Mg₂Sc₂Ni in Fmmm, no. 69 was studied in HISS, where its unit cell volume (20 atoms) equals 406.2 Å³ and its volume per atom equals 20.31 Å³. Within LDA, PtNi6 in C2/m is found to have a unit cell volume (14 atoms) of 151.6 Å³.